Simulation summary

Q: What does r2SCAN give for AlTi8C4 [No. 194]?
A: The atomic volume is 13 Å³/atom.

Task: estimate the r2SCAN result for Hg2Mo2O7 [P-1].
Answer: atomic volume 15 Å³/atom

Q: What does PBEsol give for CaZn3SeTe3 [R3m] (-0.8% biaxial strain in the (0001) plane)?
A: The atomic volume is 29 Å³/atom.

Task: estimate the rev-vdW-DF2 result for NaK2I2 [No. 129].
Answer: atomic volume 44 Å³/atom